Computed values

CmCl$_3$ [No. 176]
functional: r2SCAN
cell volume V (8 atoms): 199.8 Å³

SrBaPCl [No. 160]
functional: PBEsol
cell volume V (hexagonal axes, Z = 3): 376.8 Å³

Al$_3$Ga$_4$Sb$_2$As$_5$ [No. 44]
functional: PET-OMAD-S (machine-learned potential)
cell volume V (Z = 2): 683.0 Å³

ScCl$_3$ [No. 194]
functional: HSE06+D3
cell volume V: 227.1 Å³
number of formula units Z: 2